Task: estimate the r2SCAN+rVV10 result for O6 Ru1 Si1 in P-42<sub>1</sub>m, No. 113.
Answer: enthalpy of formation -1.47 eV per atom

Task: estimate the DFT-r2SCAN result for Au1 Mg1 P1 in P3m1, No. 156.
Answer: Au–P nearest-neighbor distance 2.34 Å and Mg–P nearest-neighbor distance 2.57 Å

Task: estimate the r2SCAN shifted to the HSE06 gap result for Ba3SrRu2O9 in P-3m1.
Answer: theoretical absorption edge offset above E<sub>g</sub> 0.34 eV, energy at which direct absorption first reaches 10 per micrometre 3.06 eV, coefficient of direct absorption for 589 nm light 0.00 per μm and ideal solar cell efficiency for a 0.5 μm thick absorber with direct absorption only 5.3 %

Task: estimate the DFT-r2SCAN result for NaCuS2 in Pnnm.
Answer: principal component of the electric field gradient at the sodium site 0.71 ×10²¹ V/m², Na-site field-gradient asymmetry parameter 0.75, size of the Na NMR quadrupolar coupling C<sub>Q</sub> 1.79 MHz, highest Na NQR frequency 0.975 MHz, principal component of the electric field gradient at the copper site -4.74 ×10²¹ V/m² and Cu-site field-gradient asymmetry parameter 0.29